AgAuCd2 in Fm-3m, No. 225 was studied in r²SCAN, where its unscreened Drude plasma frequency ħω_p equals 8.81 eV, its plasmonic figure of merit −ε′/ε″ at 633 nm equals 0.63, its solar absorptance at zero transmittance equals 19 %, its visible light transmittance of a 10 nm film equals 27 % and its interband ε_2 averaged over 800–2500 nm equals 16.

Mg4InSn3 in Pmmm was studied in r²SCAN, where its average net Bader charge per Mg atom equals 1.46 e, its average net Bader charge per In atom equals -1.24 e and its average net Bader charge per Sn atom equals -1.54 e.

Within r²SCAN, MgNb2Ir2 in P4/mbm, No. 127 is found to have a volume per atom of 17.3 Å³/atom.

Within r²SCAN, Ca2AgGaF8 in Cmmm, No. 65 is found to have a VB1–VB2 splitting of 0.85 eV.

CaMg4Ag5 in P4/mmm, No. 123 was studied in r²SCAN (remark: metallic, and in good metals electrons carry most of the heat), where its Pugh's ratio B/G equals 2.55, its longitudinal sound velocity v_L equals 4.04 km s⁻¹, its shear sound velocity equals 2.05 km s⁻¹, its average acoustic velocity equals 2.30 km s⁻¹, its Debye characteristic temperature equals 255 K and its lower limit of lattice thermal conductivity equals 0.63 W/(m·K).

Within r2SCAN + spin-orbit coupling, electron transport in BaZr(PO4)2 in P-3m1, No. 164 is found to have a maximum power factor per unit relaxation time (PF/τ) at 300 K of 4.5 ×10¹⁰ W/(m K² s), a maximum power factor per unit relaxation time (PF/τ) at 600 K of 11 ×10¹⁰ W/(m K² s) and a maximum power factor per unit relaxation time (PF/τ) at 900 K of 18 ×10¹⁰ W/(m K² s).

Within EV93, ZnV2O6 in Amm2, No. 38 is found to have an orientationally averaged electronic relative permittivity ε_r,∞ of 3.942 and a zero-frequency electronic refractive index (directional average) of 1.985.

ordered Cs0.5Na2.5Sb in Immm, No. 71 was studied in r2SCAN+rVV10 shifted to the HSE06 gap, where its RI at 589 nm (along a) equals 3.18, its real part of the refractive index for E ∥ b at 589 nm equals 2.87 and its c-axis refractive index at 589 nm equals 3.16.